Within HSE06+SOC, WNiP$_2$ in P6$_3$/mmc is found to have a ratio of electrical conductivity to relaxation time at 300 K without doping of 220 ×10¹⁸ per Ω m s, a ratio of electrical conductivity to relaxation time at 600 K without doping of 220 ×10¹⁸ per Ω m s and a ratio of electrical conductivity to relaxation time at 900 K without doping of 220 ×10¹⁸ per Ω m s.
amorphous In30Zn29Sn27Ge14 oxide was studied in r²SCAN+rVV10 (remark: a learned potential made the glass), where its harmonic vibrational heat capacity per unit mass at 500 K equals 0.475 J/(g K) and its harmonic vibrational heat capacity per unit mass at 600 K equals 0.490 J/(g K).
Within r²SCAN+rVV10, Au$_2$InSbSe$_4$ in P1 (at T = 300 K) is found to have a third- to second-order force ratio F$_3$/F$_2$ in percent at classical thermal displacements of 22, a four-phonon scattering as a percentage of all scattering of heat-carrying phonons of 15 and a coherences' conductivity κ$_C$ as a percentage of total lattice thermal conductivity of 23.
Within HSE06+SOC, electrons in C$_2$H$_5$KN$_3$O$_4$PS in P$\bar{1}$ is found to have a maximum S²σ/τ at 300 K of 6.6 ×10¹⁰ W/(m K² s), a maximum S²σ/τ at 600 K of 8.2 ×10¹⁰ W/(m K² s) and a maximum S²σ/τ at 900 K of 7.7 ×10¹⁰ W/(m K² s).
Mg6SeS2Te3 in P31m was studied in PBEsol, where its Hill shear modulus equals 13.40 GPa, its Hill-averaged Young's modulus equals 36.39 GPa, its ω$_{max}$(Γ) of the simulation cell equals 337.1 cm-1, its enthalpy of mixing ΔH$_{mix}$ from the P3m1 end members Mg$_2$SeTe and Mg$_2$STe equals -1.278 meV/atom, its ν (Hill average) equals 0.358 and its longitudinal wave speed c$_L$ in a polycrystal equals 4.289 km/s.
Within r²SCAN+rVV10, TlGdTe$_2$ in R$\bar{3}$m is found to have a mean Bader effective charge Q$_B$ of Tl of 0.50 e, a mean Bader effective charge Q$_B$ of Gd of 1.74 e and a mean Bader effective charge Q$_B$ of Te of -1.12 e.
LiFeSiO$_4$ in Pc was studied in r²SCAN+U and HSE06, where its ω$_{LO}$,max equals 1025 cm-1.
Within rMS-RPBEl, Ca3Ir2Au in P4/mmm (remark: doubtful) is found to have a D(E) averaged from about 0.2 eV below to about 0.2 eV above E$_F$ of 0.340 states/eV per atom.